With r2SCAN meta-GGA, we obtain for cubic potassium calcium cobalt hydride (KCaCoH6) (F-43m) a mean net atomic charge of K from Bader analysis of 0.76 e, a mean net atomic charge of Ca from Bader analysis of 1.58 e, a mean net atomic charge of Co from Bader analysis of 0.39 e and a mean net atomic charge of H from Bader analysis of -0.45 e. With r²SCAN+rVV10, we obtain for orthorhombic Ho1 I1 Te1 (Pmmn) a mean net atomic charge of Ho from Bader analysis of 1.82 e, a mean net atomic charge of Te from Bader analysis of -1.18 e and a mean net atomic charge of I from Bader analysis of -0.64 e.